Computed values

Crystal & Space group & Theory & Result \\
\hline
scheelite-type PbWO4 & I41/a & WC & unit-cell volume (24 atoms) 360.4 Å³; volume per atom 15.02 Å³ \\
L12 TiPt3 & Pm-3m & MEAM (force field) & unit cell volume (Z = 1) 61.34 Å³ \\
Sn2Pt2S6TeSe & P1 & rVV10 & conventional cell volume (12 atoms) 272.8 Å³ \\
orthorhombic Y3Cu5 & Cmcm & r2SCAN meta-GGA & volume of the conventional unit cell (Z = 4) 600.0 Å³ \\
Sc2HfZn6 & P6/mmm & r2SCAN meta-GGA & unit cell volume (Z = 1) 151.7 Å³ \\
monoclinic CuSn & P2_1/m & PET-OMat-S (machine-learned potential) & cell volume V (4 atoms) 75.68 Å³ \\
orthorhombic VReB2 & Amm2 & DFT (PBE) & unit cell volume 76.24 Å³; number of formula units Z 2; volume per atom 9.530 Å³ \\
trigonal HfSi2S6 & P-31m & PET-MAD-S 1.6+D3(BJ) (machine-learned potential) & volume of the conventional unit cell (Z = 1) 180.4 Å³ \\
rhombohedral Tl2Pb(SeO4)2 & R-3m & r2SCAN+rVV10 & unit cell volume (hexagonal axes, Z = 3) 623.6 Å³ \\
orthorhombic Ba3PdAu & Amm2 & r2SCAN meta-GGA & volume of the unit cell (20 atoms) 797.2 Å³ \\
tetragonal Ti5Mo4Ni & P4/mmm & EAM (force field) & volume of the conventional unit cell 160.3 Å³; number of formula units Z 1; volume per atom 16.03 Å³ \\
NpBr3 & P63/m & r2SCAN+U & volume of the conventional unit cell (Z = 2) 246.6 Å³ \\